Calculated properties

| Formula | Space group | Functional | Remark | Result |
|---|---|---|---|---|
| Al10 Pr1 Ru2 | Cmcm, #63 | r2SCAN meta-GGA | 4f moments left out | total magnetic moment 0.00 μB/formula unit |
| Cl6 Co1 Cs1 Mn1 | P312, #149 | r2SCAN meta-GGA | doubtful: the run may have ended in a false, metastable or unconverged electronic or spin state; another spin order may be lower | magnetic moment per formula unit 8.38 μB |
| Co3 Cu7 Sb3 | P6<sub>3</sub>, #173 | DFT (PBE) | another spin order may be lower | total spin moment 0.70 μB per formula unit |
| Co1 Pt4 | I4/m, #87 | r2SCAN meta-GGA | - | net magnetic moment per f.u. 3.69 Bohr magnetons |
| half-Heusler MgNiSb | - | r2SCAN meta-GGA | - | total spin moment per formula unit 0.00 μB |
| Ir2 Ti1 V1 | Cmcm, #63 | r2SCAN meta-GGA | - | magnetic moment 0.00 μB per formula unit |
| Ba1 Ca1 Pt4 | P6/mmm, #191 | r2SCAN meta-GGA | - | magnetic moment per formula unit 0.00 μB |
| Pu1 Si1 | F-43m, #216 | GAM | not the ground state | magnetic moment 5.54 μB per formula unit |